First-principles data

Formula	Symmetry	System	Theory	Remark	Result
CsZnPO4	P21/c	-	DFT-r2SCAN	-	conduction-band effective mass 5° off the bc-plane normal 0.45 m0; effective electron mass in the b direction 0.46 m0; m_e* at 5° from c 0.51 m0
ThAu2	P6/mmm	-	DFT-r2SCAN	-	real dielectric function ε_1(633 nm) -8.3; imaginary part of the dielectric constant at a wavelength of 633 nm 18
ScAl20N19	P3m1	-	DFT-r2SCAN	-	smallest eigenvalue of the plasma frequency tensor 0.00 eV; plasma frequency anisotropy ω_p,mid/ω_p,max along the principal axes 1; solar absorptance α_s (flat surface) 74 %; quasi-static Q_LSPR (−ε_1/ε_2) at 555 nm 0.00; reflectance at 555 nm 13 %
Ca3LiSbO6	R-3c	n-type carriers	r2SCAN + SOC	-	900 K Seebeck coefficient when doped to 1e+18 carriers per cubic centimeter -538 μV/K; 900 K Seebeck coefficient when doped to 1e+19 carriers per cubic centimeter -342 μV/K; 900 K Seebeck coefficient when doped to 1e+20 carriers per cubic centimeter -159 μV/K
cadmium telluride	-	sodium-for-cadmium substitution adjacent to a sodium-for-cadmium substitution (Na_Cd–Na_Cd)	DFT-HSE06	a lower state of Na_Cd–Na_Cd(0) may be missing	binding energy of the complex (positive means attraction) for Na_Cd^{-1} + Na_Cd^{-1} + 2 h⁺ -> (Na_Cd-Na_Cd)^{0} 0.90 eV
BaSi(PO4)2	C2/m	interstitial H	r2SCAN with HSE06 band edges	-	no-phonon line energy for hole trapping by the defect in charge state -1 4.10 eV
Al4Ba3O9	P-1	positive charge carriers (holes)	HSE06 + SOC	The holes are so heavy that they may hop rather than move in bands, which the calculation assumes	600 K Seebeck coefficient when doped to 1e+18 carriers per cubic centimeter 766 μV/K; 600 K Seebeck coefficient when doped to 1e+19 carriers per cubic centimeter 568 μV/K; 600 K Seebeck coefficient when doped to 1e+20 carriers per cubic centimeter 370 μV/K; 600 K Seebeck coefficient when doped to 1e+21 carriers per cubic centimeter 174 μV/K
TiMnSb2O8	Cmmm	-	r2SCAN+U shifted to the HSE06 gap	-	computed optical absorption onset relative to E_g 0.41 eV; direct absorption onset at α = 10 μm⁻¹ 3.78 eV; direct absorption coefficient at 589 nm 1.3 per μm; photovoltaic efficiency limit of a 0.5 μm film from direct optical transitions 16.9 %
RbU(PO4)2	P-3m1	-	DFT-HSE06	-	computed bandgap 3.9 eV
SiO2 (101) (I-42d)/CaMg2Sb2 (10-11) (P-3m1)	-	-	r2SCAN+rVV10 with HSE06 band edges	-	valence band offset (film relative to the substrate) -5.41 eV; conduction band offset (film relative to the substrate) 1.24 eV
Al2FeB2	P4/mbm	-	PBEsol+DMFT	-	max. long-lived d moment (PM state) 0.243 μ_B; largest instantaneous d-shell magnetic moment 1.637 μ_B; ratio of the quasiparticle effective mass to the band mass 1.305
Co (0001) (P63/mmc)/CuS (0001) (P63/mmc) stack, fit 2	-	-	r2SCAN+rVV10	-	work of separation per unit area 2.12 J/m^2; shortest interatomic distance across the interface 2.26 Å
La2Rh2Sb	Immm	-	DFT-r2SCAN	-	main component V_zz of the EFG tensor at Sb -17.4 ×10²¹ V/m²; asymmetry parameter η of the Sb EFG tensor 0.02; magnitude of C_Q(Sb) 228 MHz; max. NQR freq. (Sb) 68.4 MHz
ErSi contact to InAlP2 (110)	-	-	r2SCAN with HSE06 band edges	this method failed a lab check: a barrier's change between two contacts on one III–V crystal; this method failed a lab check: a barrier's change between two nitrides or other such compounds on Si or Ge; 4f levels left out	Schottky barrier Φ_n 0.92 eV; Schottky barrier Φ_p 1.32 eV
TiNiAu	I4mm	partner: Zn(0001)	a learned potential, on a structure that it relaxed and DFT didn't	-	W_ad on Zn(0001) (MLIP energies and geometry, not DFT-relaxed) 2.65 J/m^2
Sr2MgB2O6	C2/m	-	DFT-r2SCAN	-	wavenumber shift per unit pressure of the highest-lying mode 5.3 cm-1/GPa; Grueneisen coefficient of the highest-lying vibrational mode 0.42; minimum mode Grüneisen parameter for frequencies at or above 50 cm-1 -0.11; bulk modulus of elasticity 102 GPa